At the DFT-PBE level, GeSi2 (I-4m2) shows a unit-cell volume (12 atoms) of 256.7 Å³. At the LAK level, tetragonal Cs₅AuO₂S (#123) shows a unit cell volume (Z = 1) of 340.3 Å³. At the HISS level, monoclinic NaLi₃Be₂Te₃S (#8) shows a cell volume (20 atoms) of 426.0 Å³. According to r²SCAN+rVV10, rhombohedral Sn₃S₅Se (#146) has a conventional cell volume (hexagonal axes) of 639.2 Å³, a number of atoms in the cell of 27 and a volume per atom of 23.67 Å³. At the r²SCAN+D3(BJ) level, monoclinic TiSn₂S₆ (titanium tin sulfide) (#12) shows a cell volume V of 393.4 Å³ and a number of atoms in the cell of 18. At the MACE-MPA-0 (machine-learned potential) level, rhombohedral LaYAl₂O₆ (lanthanum yttrium aluminum oxide) (#155) shows a cell volume (hexagonal axes) of 324.5 Å³ and a number of formula units Z of 3. According to DFT-r2SCAN, trigonal Zr₃TaSn₂ intermetallic (#164) has a cell volume V (6 atoms) of 127.6 Å³ and a volume per atom of 21.27 Å³. According to DFT-PBEsol, SnSi2O6 (C2) has a conventional cell volume (18 atoms) of 254.7 Å³. According to r²SCAN+U, trigonal CuCo₂O₃ (copper cobalt oxide) (#156) has a unit cell volume (Z = 2) of 126.7 Å³ and a volume per atom of 10.56 Å³. At the PET-MAD-S 1.6 (machine-learned potential) level, rhombohedral CdSiH₆ (#148) shows a volume of the unit cell (hexagonal axes, 24 atoms) of 248.4 Å³. At the PET-OMat-S+D3(BJ) (machine-learned potential) level, orthorhombic CuAgCdSiSe₂Te₂ (#40) shows a volume of the unit cell of 838.0 Å³ and a number of atoms in the cell of 32. According to DFT-r2SCAN, monoclinic Rb₂Li₂Zn₂TeS₃ (#5) has a volume of the unit cell of 478.1 Å³ and a number of atoms in the cell of 20. According to DFT-r2SCAN, Y2IrB10 (Pbam) has a cell volume V of 267.5 Å³ and a number of atoms in the cell of 26. At the AM05 level, full-Heusler Ni₂HfSn (#225) shows a conventional cell volume of 237.3 Å³ and a number of formula units Z of 4. At the DFT (LDA) level, tetragonal Ba₂RuZnN (barium ruthenium zinc nitride) (#123) shows a cell volume V (5 atoms) of 117.6 Å³. According to r²SCAN+rVV10, monoclinic MoPbO₂ (molybdenum lead oxide) (#12) has a volume of the unit cell (8 atoms) of 125.8 Å³. According to SevenNet-l3i5+D3(BJ) (machine-learned potential), rhombohedral LiPO₃ (#167) has a volume of the conventional unit cell (hexagonal axes, Z = 6) of 315.3 Å³. According to DFT-r2SCAN, hexagonal Nb₃₆Ga₁₇SiC₁₈ (#187) has a cell volume (72 atoms) of 1038 Å³. At the MACE-MPA-0 (machine-learned potential) level, monoclinic Ga₂Sc₃AlB₂N₈ (#5) (remark: doubtful: it relaxed to a cell whose proportions differ from the given one's by over 8%) shows a unit cell volume of 342.4 Å³, a number of formula units Z of 2 and a volume per atom of 10.70 Å³. According to AM05, tetragonal Fe₃Pt intermetallic (#123) has a unit-cell volume of 49.29 Å³ and a number of formula units Z of 1. At the DFT (LDA) level, trigonal SrGe₂Se₃ (#164) shows a unit cell volume (6 atoms) of 143.2 Å³. At the DFT-PBEsol level, orthorhombic HfGa₃ intermetallic (#69) shows a cell volume V of 264.5 Å³, a number of atoms in the cell of 16 and a volume per atom of 16.53 Å³. At the DFT-PBEsol level, trigonal Ga₅AlN₆ (gallium aluminum nitride) (#156) shows a cell volume (12 atoms) of 139.7 Å³. At the DFT-PBE level, tetragonal SrMo₂P₂ (strontium molybdenum phosphide) (#139) shows a unit cell volume of 197.7 Å³ and a number of atoms in the cell of 10.